Computed values

Zr2Pt9Ag [No. 123] / r²SCAN / maximum ρλ over the transport axes 15.9 ×10⁻¹⁶ Ω m²
BaMgPd [No. 62] / r²SCAN / maximum ρλ over the transport axes 32.3 ×10⁻¹⁶ Ω m²